[r2SCAN+rVV10] TlDySiS4 (P2_1/m) (remark: 4f levels left out): distance to the convex hull = 0.0 meV per atom, D_calc = 5.19 g/cc, DFT+SOC formation energy = -1.341 eV per atom
[r2SCAN+rVV10] Tl3PaI2Cl6 (C2/m): distance to the convex hull = 57 meV per atom, cohesion energy = 3.55 eV per atom, D_calc = 5.07 g/cc, DFT+SOC formation energy = -1.453 eV per atom
[r2SCAN+rVV10] ethanedioic acid (P2_1/c): distance to the convex hull = 93 meV per atom, cohesion energy = 5.02 eV per atom, D_calc = 2.09 g/cc
[r2SCAN+U] kukharenkoite-(Ce) (Ba2Ce(CO3)3F): distance to the convex hull = 0.0 meV per atom, D_calc = 4.71 g/cc [experiment: density = 4.7 g/cm³ (kukharenkoite-(Ce))]
[r2SCAN+rVV10] Ag3VSeS3 (R3m): distance to the convex hull = 81 meV per atom, cohesion energy = 3.69 eV per atom, D_calc = 4.32 g/cc
[r2SCAN+rVV10] BaY2Cl8 (C2/c): distance to the convex hull = 32 meV per atom, cohesion energy = 4.72 eV per atom, D_calc = 3.39 g/cc
[r2SCAN+rVV10] C3H4KN3OS3 (P-1): distance to the convex hull = 79 meV per atom, cohesion energy = 4.39 eV per atom, D_calc = 1.91 g/cc
[r2SCAN] Cs2RbAlH6 (Fm-3m): distance to the convex hull = 0.0 meV per atom, cohesion energy = 2.30 eV per atom, D_calc = 3.51 g/cc
[r2SCAN+U] CsCoF4 (I4/mcm): distance to the convex hull = 0.0 meV per atom, D_calc = 4.36 g/cc
[r2SCAN] Cs2NaAsO4 (P2_1/m): distance to the convex hull = 0.0 meV per atom, cohesion energy = 3.97 eV per atom, D_calc = 4.60 g/cc
[r2SCAN+U] Fe5O(PO4)3 (P-1): distance to the convex hull = 56 meV per atom, D_calc = 3.82 g/cc
[r2SCAN] Li2AgNpO6 (C2/m): distance to the convex hull = 72 meV per atom, cohesion energy = 4.65 eV per atom, D_calc = 6.08 g/cc, DFT+SOC formation energy = -1.946 eV per atom